CsNa2Sc3Se6 [Cm] by DFT (PBEsol) (remark: doubtful) → harmonic average of the effective mass of holes over crystal directions 0.438 m₀
C30H18 [C2/c] by AK13 → harmonic average of the effective mass of holes over crystal directions 2.937 m₀
C5H5BO4 [P21/c], -1.2% biaxial strain in the (001) plane by r2SCAN+D3(BJ)-ATM → harmonic average of the effective mass of holes over crystal directions 2.308 m₀, E(ε) − E(0) 0.286 meV per atom, mean in-plane normal stress in the tension-positive convention -0.446 GPa
C10H8Br2Cl2N2Pd [P-1], at 2 GPa by rVV10 (remark: doubtful) → harmonic average of the effective mass of holes over crystal directions 3.199 m₀
ScSe2 [P-1], atomically thin sheet, 2 layers by r2SCAN meta-GGA → harmonic average of the effective mass of holes over crystal directions 1.172 m₀
KNaSr2Cl6 [R3], -0.8% biaxial strain in the (10-10) plane by DFT (PBEsol) (remark: doubtful) → harmonic average of the effective mass of holes over crystal directions 1.499 m₀
Zn3HgMgS5 [Imm2] by DFT (PBEsol) → harmonic average of the effective mass of holes over crystal directions 0.446 m₀
Sn5Ge3O8 [P4mm], +1.5% biaxial strain in the (001) plane by r2SCAN meta-GGA → harmonic average of the effective mass of holes over crystal directions 2.304 m₀